First-principles data

r²SCAN run on Ga2Pd2Sr in I4/mmm finished: E_hull = 86 meV per atom, crystal binding energy relative to isolated atoms = 3.82 eV atom⁻¹, DOS at the Fermi level = 0.47 per eV per atom, bare Sommerfeld coefficient = 5.50 mJ/(mol K²), theoretical density = 7.21 g/cm3
r²SCAN run on Al2Ir2FeTi2Mg in P-4m2 finished: E_hull = 51 meV per atom, crystal binding energy relative to isolated atoms = 5.36 eV atom⁻¹, DOS at the Fermi level = 0.48 per eV per atom, bare Sommerfeld coefficient = 9.04 mJ/(mol K²), theoretical density = 8.86 g/cm3, DFT+SOC formation energy = -0.707 eV atom⁻¹